At the r2SCAN+rVV10 level, YIn2AlS6 in C2/c, monoclinic (temperature: 600 K) shows a median mean free path of heat-carrying phonons of 14 nm, a median group velocity vg of the heat carriers of 1.9 km/s and a median lifetime of heat-carrying phonons of 6.3 ps.